Computed values

compound	space group	method	E_hull [meV atom⁻¹]	cohesive energy of the solid [eV atom⁻¹]	density of states at the Fermi level [per eV per atom]	unrenormalised electronic heat capacity coefficient [mJ/(mol K²)]	volumetric mass density [g/cm³]
Ba3In2O6Y	P-3m1	r2SCAN meta-GGA	57	5.23	0.23	6.6	5.92